Cu<sub>2</sub>InGaO<sub>4</sub> (11-20) (space group P-3m1, trigonal), 4.7 Å thick film by DFT (LDA) → surface ionization potential 5.04 eV